hybrid DFT (HSE06) run on rocksalt beryllium oxide finished: calculated band gap = 10.28 eV [experimental value: BeO (adamantine): band gap 10.5 eV (300 K)]
hybrid DFT (HSE06) run on Co4Cu (space group I4/mmm) (remark: doubtful: the cells may be in different spin or electronic states, so their differences needn't come from the stated change) finished: density of states within about 0.4 eV of the Fermi level = 0.431 states/eV per atom, spin polarisation near the Fermi level = -53.14 %, largest spin moment on one atom = 1.987 μB